DFT results

Compound & Space group & Theory & Result \\
\hline
InGaAlP$_{3}$ & P3m1 & optB88-vdW & unit cell volume 277.5 Å³; number of atoms in the cell 12 \\
KTaO$_{3}$ (potassium metatantalate) & Pnma & DFT-PBEsol & unit cell volume (Z = 4) 302.0 Å³ \\
Ba$_{2}$Mn(OH)$_{6}$ & P2$_{1}$/c & r²SCAN+U & unit cell volume 329.4 Å³; number of formula units Z 2; volume per atom 10.98 Å³ \\
CGaTi2V & P4/mmm & DFT-r2SCAN & unit cell volume (Z = 1) 68.75 Å³ \\
HfSe & P6$_{3}$/mmc & DFT (LDA) & unit cell volume 72.94 Å³; number of atoms in the cell 4 \\
NaLiTe$_{6}$ & P3m1 & r²SCAN+rVV10 & unit cell volume 702.2 Å³; number of formula units Z 3 \\
LaP$_{2}$O$_{4}$I & P4/mmm & DFT-PBEsol & unit cell volume (8 atoms) 120.4 Å³; volume per atom 15.05 Å³ \\
Na$_{2}$HfF$_{6}$ (sodium hexafluorohafnate(IV)) & P-31m & PET-MAD-S 1.6 (machine-learned potential) & unit cell volume (9 atoms) 122.8 Å³; volume per atom 13.64 Å³ \\
HfCrAl & Amm2 & DFT-r2SCAN & unit cell volume 406.6 Å³; number of formula units Z 8 \\
Li$_{2}$Ba$_{7}$SrMn$_{2}$W$_{2}$Te$_{2}$O$_{24}$ & R3m & r²SCAN+U & unit cell volume (hexagonal axes) 1662 Å³; number of formula units Z 3; volume per atom 13.85 Å³ \\
WMoCSi & Pmm2 & r²SCAN+SOC & unit cell volume 51.48 Å³; number of formula units Z 1 \\
Ti$_{2}$NiP$_{2}$ & P2$_{1}$/m & DFT-PBEsol & unit cell volume (Z = 2) 135.6 Å³ \\